DFT results

| Formula | Space group | Functional | Average high-frequency dielectric constant | Isotropically averaged linear thermal expansion coefficient (TEC) at 300 K [ppm/°C] | Average Grüneisen parameter at 300 K | Cp (300 K) [J/(mol K)] | Entropy at 298.15 K [J/(mol K)] | Mean long-wavelength refractive index |
|---|---|---|---|---|---|---|---|---|
| Mg2TiGeO6 | R3 | DFT-PBEsol | 4.295 | 7.902 | 1.357 | 184.6 | 149.3 | 2.072 |